When Ag6ZnGa8 (R-3, no. 148) is calculated with r2SCAN meta-GGA, the colour parameter L* is 90, the a* (CIELAB colour) is 0.00, the CIELAB b* (+ yellow, − blue) is 0.00 and the colour coordinate C* (CIELAB) is 0.00.